First-principles data

Formula; Symmetry; Functional; Remark; Result
SrLaMgRuO6; Pc; r2SCAN; -; "unit-cell volume (20 atoms) 245.0 Å³; volume per atom 12.25 Å³"
TlGdTi2O6; Cmc21; r2SCAN; -; unit-cell volume (40 atoms) 513.6 Å³
CsNaCl2; Cmcm; PBEsol; -; "unit-cell volume 479.8 Å³; number of formula units Z 4"
Mg6TeS5; P31m; PBEsol; -; "unit-cell volume 288.2 Å³; number of formula units Z 1"
Fr3Mn2I8; R-3m; r²SCAN+U+rVV10; -; "unit-cell volume (hexagonal axes, Z = 3) 1837 Å³; volume per atom 47.11 Å³"
hexagonal-diamond Ge; P63/mmc; r²SCAN+rVV10; -; "unit-cell volume 90.32 Å³; number of atoms in the cell 4"
NbCu4; I4/m; HSE06; -; "unit-cell volume 130.9 Å³; number of formula units Z 2"
V3Al; Pm-3n; PBEsol; -; "unit-cell volume (Z = 2) 108.1 Å³; volume per atom 13.51 Å³"
Sn3GeO8; P2; rigid-ion Morse (force field); -; "unit-cell volume 134.2 Å³; number of formula units Z 1; volume per atom 11.19 Å³"
Lu4Pd3PtP4; Fmm2; PBEsol; -; "unit-cell volume 844.3 Å³; number of atoms in the cell 48"
MgZnCu; Imma; PBE; -; "unit-cell volume 185.0 Å³; number of atoms in the cell 12; volume per atom 15.42 Å³"
zinc-blende Sn0.5Ge0.5; -; r2SCAN; -; unit-cell volume (8 atoms) 230.2 Å³
Sr2In2AlPb; P3m1; PBE; -; "unit-cell volume 184.7 Å³; number of atoms in the cell 6"
Bi2TeS5; Pmmn; r²SCAN+rVV10; -; "unit-cell volume 435.0 Å³; number of formula units Z 2"
beta-ZnP2O6; -; PET-OMat-S (machine-learned potential); -; "unit-cell volume 1016 Å³; number of formula units Z 8; volume per atom 14.11 Å³"
LiMoAsS; R3m; r²SCAN+rVV10; -; unit-cell volume (hexagonal axes, Z = 3) 192.4 Å³
HgSiTe; Pmn21; HSE06; -; unit-cell volume (Z = 2) 177.7 Å³
ScHfCuGa; F-43m; MACE-MPA-0 (machine-learned potential); -; unit-cell volume (16 atoms) 283.4 Å³
NaAgPbSe2; P2/c; HSE06; -; unit-cell volume (Z = 2) 280.7 Å³
CsRbSeF6; P3m1; PBEsol; -; unit-cell volume (Z = 1) 161.2 Å³
delafossite CoPdO2; R-3m; PBE; -; "unit-cell volume (hexagonal axes) 126.5 Å³; number of formula units Z 3"
PtCoCu2Al6; P3m1; r2SCAN; -; "unit-cell volume (Z = 1) 146.3 Å³; volume per atom 14.63 Å³"
half-Heusler DyPtBi; -; PBE; -; unit-cell volume (Z = 4) 311.5 Å³
Sc4TiC4; I4/m; r2SCAN; -; "unit-cell volume 247.6 Å³; number of atoms in the cell 18; volume per atom 13.76 Å³"
WIrO4; P-421m; PET-OMat-S (machine-learned potential); -; "unit-cell volume 138.8 Å³; number of atoms in the cell 12"
AgGaS2; R-3m; PBEsol; -; "unit-cell volume (hexagonal axes) 239.5 Å³; number of atoms in the cell 12"
TiMoN2; P3m1; SevenNet-l3i5 (machine-learned potential); -; "unit-cell volume (8 atoms) 80.48 Å³; volume per atom 10.06 Å³"
LiIrBiAsO6; R3; LDA; -; unit-cell volume (hexagonal axes, 30 atoms) 356.4 Å³
BaSnCl2F2; P4mm; HSE06; -; "unit-cell volume 130.3 Å³; number of atoms in the cell 6; volume per atom 21.71 Å³"
Cd3Zn2S3TeSe; P1; Stillinger-Weber (force field); -; unit-cell volume (20 atoms) 498.0 Å³
rhombohedral PrZnPO; -; r2SCAN; -; "unit-cell volume (hexagonal axes) 435.4 Å³; number of atoms in the cell 24"
FePd3; P4/mmm; PBEsol; not the ground state; "unit-cell volume (Z = 1) 55.58 Å³; volume per atom 13.90 Å³"